DFT results

rhombohedral ScInAl2N4 (space group R-3m)
functional: PBEsol on HSE06 bands+SOC
hole mobility at 300 K (in the strained plane, on average): 52.53 cm²/(V s)